Within r2SCAN, monoclinic K2Ag(SeO4)2 in C2/m is found to have a unit cell volume (26 atoms) of 377.0 Å³ and a volume per atom of 14.50 Å³.
tetragonal MgIr2Ga in P4/mmm was studied in HSE06, where its unit cell volume (4 atoms) equals 55.90 Å³ and its volume per atom equals 13.97 Å³.